Simulation summary

LAK gives the cesium silver oxide CsAgO (I4/mmm) (initial structure: I4/m) (remark: doubtful: it includes the strain energy of another functional's geometry) an energy relative to the I4/mmm structure of 0.03 meV/atom.
SevenNet-0 (machine-learned potential) predicts that intermetallic NaSn2 (Fd-3m) has an energy relative to the I4/mmm structure of 109.7 meV/atom.